DFT results

r2SCAN run on rutile TiO2 (P42/mnm, no. 136), complex of a missing titanium atom and a hydrogen interstitial defect (remark: sensitive to the host's soft mode) finished: binding energy (energy released on pairing) for v_Ti⁻⁴ + H_i⁺¹ → (v_Ti-H_i)⁻³ = 0.63 eV
HSE06 run on monoclinic ZrO2, complex of a tantalum-on-zirconium substitution and a native oxygen interstitial finished: binding energy (energy released on pairing) for Ta_Zr⁺¹ + O_i⁺¹ → (Ta_Zr-O_i)⁺² = -0.17 eV, binding energy (energy released on pairing) for Ta_Zr⁺¹ + O_i⁻² → (Ta_Zr-O_i)⁻¹ = 0.43 eV
HSE06 run on HfZrO4 (Pc), Si on Hf's site next to a vacancy of O, an ordered alloy (remark: some electrons of Si_Hf(-2) may be the host's own) finished: binding energy (energy released on pairing) for EF at the CBM = 0.22 eV
r2SCAN run on 4H-SiC (P63mc), interstitial N next to interstitial N (remark: the host may rearrange around N_i–N_i(+2); N_i can rearrange into a lower defect) finished: binding energy (energy released on pairing) for N_i⁺¹ + N_i⁺¹ → (N_i-N_i)⁺² = 3.47 eV
HSE06 run on Ge, complex of a substitutional aluminum impurity and a substitutional arsenic impurity finished: binding energy (energy released on pairing) for EF at the VBM = 0.60 eV, binding energy (energy released on pairing) for EF at midgap = 0.60 eV, binding energy (energy released on pairing) for EF at the CBM = 0.60 eV, binding energy (energy released on pairing) for neutral defects = 1.35 eV
HSE06 run on Si, complex of a substitutional bismuth impurity and a fluorine interstitial defect finished: binding energy (energy released on pairing) for Bi_Si⁺¹ + F_i⁺¹ → (Bi_Si-F_i)⁺² = -0.48 eV, binding energy (energy released on pairing) for Bi_Si⁺¹ + F_i⁻¹ → (Bi_Si-F_i)⁰ = 0.88 eV
HSE06 run on m-HfO2, complex of an indium-on-hafnium substitution and a sulfur-on-oxygen substitution (remark: In_Hf–S_O(+5) can rearrange into a lower defect; In_Hf–S_O(+5) may not be converged; the host may rearrange around S_O(+6); S_O(+6) may not be converged; a level of In_Hf–S_O may be missing) finished: binding energy (energy released on pairing) for In_Hf⁻¹ + S_O⁺⁶ → (In_Hf-S_O)⁺⁵ = 1.99 eV
r2SCAN run on GaAs, complex of a beryllium-on-gallium substitution and a sulfur-on-arsenic substitution finished: binding energy (energy released on pairing) for Be_Ga⁻¹ + S_As⁺¹ → (Be_Ga-S_As)⁰ = 0.43 eV
HSE06 run on AlN, complex of a germanium-on-aluminum substitution and a germanium-on-aluminum substitution (remark: the host may rearrange around Ge_Al–Ge_Al(-2)) finished: binding energy (energy released on pairing) for Ge_Al⁻¹ + Ge_Al⁻¹ → (Ge_Al-Ge_Al)⁻² = 0.09 eV
HSE06 run on quartz (SiO2) (P3221, no. 154), complex of a sulfur-on-oxygen substitution and a missing silicon atom (remark: the host may rearrange around v_Si(-2)) finished: binding energy (energy released on pairing) for S_O⁰ + v_Si⁻² → (S_O-v_Si)⁻² = 4.42 eV
HSE06 run on monoclinic ZnGaInO4 (P2/m, no. 10), complex of an aluminum-on-zinc substitution and a nitrogen-on-oxygen substitution, ordered alloy structure (remark: Al_Zn–N_O(+5) has rearranged away from the named sites; Al_Zn–N_O(+5) may not be converged; the host may rearrange around Al_Zn–N_O(+5); N_O(+4) may not be converged) finished: binding energy (energy released on pairing) for Al_Zn⁺¹ + N_O⁺⁴ → (Al_Zn-N_O)⁺⁵ = -1.94 eV
HSE06 run on rutile GeO2 (P42/mnm), N on O's site next to interstitial H (remark: N_O–H_i(+6) can rearrange into a lower defect; N_O–H_i(+6) may not be converged; the host may rearrange around N_O–H_i(+6); N_O(+5) can rearrange into a lower defect; N_O(+5) may not be converged; the host may rearrange around N_O(+5)) finished: binding energy (energy released on pairing) for N_O⁺⁵ + H_i⁺¹ → (N_O-H_i)⁺⁶ = -1.11 eV
HSE06 run on sapphire (Al2O3), complex of a calcium-on-aluminum substitution and a missing aluminum atom (remark: Ca_Al–v_Al(0) can rearrange into a lower defect; Ca_Al–v_Al can rearrange into a lower defect; the host may rearrange around v_Al(+1); v_Al can rearrange into a lower defect) finished: binding energy (energy released on pairing) for Ca_Al⁻¹ + v_Al⁺¹ → (Ca_Al-v_Al)⁰ = 1.53 eV
r2SCAN run on GaN, complex of a calcium-on-gallium substitution and a missing gallium atom (remark: Ca_Ga–v_Ga(+1) can rearrange into a lower defect; the host may rearrange around Ca_Ga–v_Ga(+1); Ca_Ga–v_Ga can rearrange into a lower defect) finished: binding energy (energy released on pairing) for Ca_Ga⁰ + v_Ga⁺¹ → (Ca_Ga-v_Ga)⁺¹ = 1.82 eV
HSE06 run on CdTe, complex of a sodium-on-cadmium substitution and a phosphorus-on-tellurium substitution (remark: the host may rearrange around Na_Cd–P_Te(0); a lower state of Na_Cd–P_Te(0) may be missing) finished: binding energy (energy released on pairing) for neutral defects = 0.99 eV
r2SCAN run on MgO, complex of a boron-on-magnesium substitution and a nitrogen-on-oxygen substitution (remark: B_Mg–N_O(+4) has rearranged away from the named sites; B_Mg–N_O(+4) may not be converged) finished: binding energy (energy released on pairing) for B_Mg⁺¹ + N_O⁺³ → (B_Mg-N_O)⁺⁴ = 3.39 eV
HSE06 run on beta-Si3N4 (P63/m, no. 176), complex of an aluminum-on-silicon substitution and a hafnium-on-silicon substitution (remark: some electrons of Al_Si–Hf_Si(-3) may be the host's own; some electrons of Hf_Si(-2) may be the host's own) finished: binding energy (energy released on pairing) for Al_Si⁻¹ + Hf_Si⁻² → (Al_Si-Hf_Si)⁻³ = -0.83 eV
HSE06 run on InP, complex of a nitrogen-on-phosphorus substitution and a missing indium atom (remark: N_P–v_In(0) can rearrange into a lower defect; the host may rearrange around N_P–v_In(0); N_P–v_In can rearrange into a lower defect; v_In(0) can rearrange into a lower defect; the host may rearrange around v_In(0); v_In can rearrange into a lower defect) finished: binding energy (energy released on pairing) for neutral defects = 0.17 eV
r2SCAN run on zinc-blende SiGe (F-43m), As on Si's site next to Sn on Ge's site, an ordered alloy (remark: As_Si–Sn_Ge(+1) can rearrange into a lower defect; Sn_Ge(0) can rearrange into a lower defect) finished: binding energy (energy released on pairing) for As_Si⁺¹ + Sn_Ge⁰ → (As_Si-Sn_Ge)⁺¹ = 0.14 eV
HSE06 run on AlAs, complex of a tellurium-on-arsenic substitution and a hydrogen interstitial defect finished: binding energy (energy released on pairing) for EF at midgap = 0.79 eV, binding energy (energy released on pairing) for EF at the CBM = 0.79 eV, binding energy (energy released on pairing) for neutral defects = 2.41 eV
HSE06 run on bixbyite In2O3 (Ia-3), Al on In's site next to Mo on In's site finished: binding energy (energy released on pairing) for Fermi level at the host's own trapped hole's level = -0.13 eV, binding energy (energy released on pairing) for EF at midgap = 0.17 eV, binding energy (energy released on pairing) for EF at the CBM = -0.01 eV, binding energy (energy released on pairing) for neutral defects = -0.01 eV
HSE06 run on hexagonal La2O3 (P-3m1, no. 164), oxygen divacancy (remark: v_O–v_O(+4) may not be converged) finished: binding energy (energy released on pairing) for Fermi level at the host's own trapped hole's level = -0.80 eV, binding energy (energy released on pairing) for EF at midgap = -0.80 eV
r2SCAN run on ZnO, complex of a lithium-on-zinc substitution and a missing zinc atom (remark: Li_Zn probably holds its hole too weakly here) finished: binding energy (energy released on pairing) for Li_Zn⁻¹ + v_Zn⁻¹ → (Li_Zn-v_Zn)⁻² = -0.37 eV, binding energy (energy released on pairing) for Li_Zn⁻¹ + v_Zn⁻² → (Li_Zn-v_Zn)⁻³ = -0.90 eV
HSE06 run on HfSiO4 (I41/amd), vacancy of Hf next to a vacancy of O (remark: v_Hf–v_O(-4) may not be converged; v_Hf(-4) may not be converged) finished: binding energy (energy released on pairing) for v_Hf⁻⁴ + v_O⁰ → (v_Hf-v_O)⁻⁴ = 0.88 eV